- La$_2$NiRh$_3$Si$_4$ (P$\bar{4}$m2, No. 115): r2SCAN meta-GGA formation energy per atom -0.96 eV/atom